First-principles data

compound; method; result
cubic TiN (100)/trirutile MgSb2O6 (001) junction; r²SCAN+rVV10; "shortest distance across 1.71 Å; interface dipole -2.18 eV"
trigonal GeO2 (10-11)/cubic BaS (100) junction; r²SCAN+rVV10; shortest distance across 2.20 Å
F-43m InP(110) on Pn-3m Cu2O(110); r²SCAN+rVV10; shortest distance across 2.20 Å
hexagonal Ti2InN (0001)/tetragonal ZnGa2S4 (100) junction; r²SCAN+rVV10; "shortest distance across 2.31 Å; interface dipole -1.33 eV"
Fm-3m SrO(100) on Fd-3m C(100); r²SCAN+rVV10; "shortest distance across 2.98 Å; interface dipole -1.10 eV"
cubic MgAu (110)/hexagonal BeO (11-20) junction; r²SCAN+rVV10; "shortest distance across 2.15 Å; interface dipole 0.79 eV"
monoclinic CuAl (10-1)/rhombohedral MgCN2 (01-12) junction; r²SCAN+rVV10; "shortest distance across 1.96 Å; interface dipole 1.89 eV"
cubic PdCu3 (110)/cubic HfPdSn (110) junction; r²SCAN+rVV10; "shortest distance across 2.56 Å; interface dipole 0.02 eV"
Pm-3m NdZn(100) on I4mm Pb2ZrTiO6(110) [perovskite (100)]; r²SCAN+rVV10; shortest distance across 2.49 Å
tetragonal FePt (101)/rhombohedral GaF3 (01-12) junction; r²SCAN+rVV10; "shortest distance across 2.04 Å; interface dipole -2.95 eV"
cubic MgAl2O4 (100)/orthorhombic CsPbBr3 (010) junction; r²SCAN+rVV10; shortest distance across 2.29 Å
cubic TiN (100)/cubic Li3Sb (100) junction, fit 3; r²SCAN+rVV10; "shortest distance across 1.93 Å; interface dipole 0.341 eV"